Crystal & Symmetry & Functional & Average of the 2 shortest interatomic distances from the Se site [angstrom] \\
\hline
C$_{6}$H$_{6}$N$_{2}$OSe$_{2}$ & P2$_{1}$, no. 4 & r²SCAN+D3(BJ) & 1.773 \\